Calculated properties

Within r2SCAN+rVV10, PdTe7Se32 (P1) is found to have a formation energy of 0.1 eV per atom.